DFT results

Ba2Pt3AuZn4 intermetallic (P-4m2) was studied in r2SCAN meta-GGA, where its real relative permittivity (n² − k²) at 633 nm equals -7.6 and its ε2 at 633 nm equals 14.